Calculated properties

- tetragonal BaPtGaSn₂ [I4mm]: r2SCAN unit cell volume 252.5 Å³, number of formula units Z 2
- Si3CSn2 [P3m1]: PBE unit cell volume (Z = 1) 132.1 Å³
- cubic ZrCu₄Ag [F-43m]: r2SCAN unit cell volume (24 atoms) 333.6 Å³
- Ti3InN [Pm-3m]: r2SCAN unit cell volume 73.27 Å³, number of formula units Z 1
- Bi3Te2S [P-3m1]: r²SCAN+rVV10 unit cell volume 389.2 Å³, number of formula units Z 2
- hexagonal ScV₂B₆ [P6/mmm]: r2SCAN unit cell volume 76.41 Å³, number of atoms in the cell 9, volume per atom 8.490 Å³
- rock-salt ScP: PBEsol unit cell volume 144.7 Å³, number of atoms in the cell 8, volume per atom 18.09 Å³
- orthorhombic CaAgGe [Imm2]: r2SCAN unit cell volume 256.0 Å³, number of atoms in the cell 12